the lanthanum gadolinium aluminum telluride LaGd2Al3Te6 (space group P1, No. 1) was studied in DFT (PBEsol), where its unit-cell volume (12 atoms) equals 319.3 Å³.
Within SevenNet-0 (machine-learned potential), BeO2 (space group Pa-3) is found to have a unit-cell volume of 85.36 Å³, a number of formula units Z of 4 and a volume per atom of 7.113 Å³.
Within DFT (r2SCAN), BaMnPF (space group P4/nmm) is found to have a unit-cell volume (8 atoms) of 171.3 Å³.
ZnTe (space group F-43m) was studied in PET-MAD-S 1.6+D3(BJ) (machine-learned potential), where its unit-cell volume (Z = 4) equals 223.8 Å³ and its volume per atom equals 27.98 Å³.